| compound | symmetry | case | method | surface energy [J m-2] |
|---|---|---|---|---|
| Y5Ge3 (11-22) | P63/mcm | - | r2SCAN | 1.23 |
| Fe2GeO5 | P-1 | (001) surface, ending in 2 O over Fe and O | r2SCAN+U | 0.88 |
| Pt2Pd2Sn | C2/m | (100) surface, 9.4 Å film | PET-OMat-S (machine-learned potential) | 1.24 |
| Ca2NiAl3 (0001) | P63/mmc | top layer a half-occupied layer of Ni, then Ca | r2SCAN | 1.19 |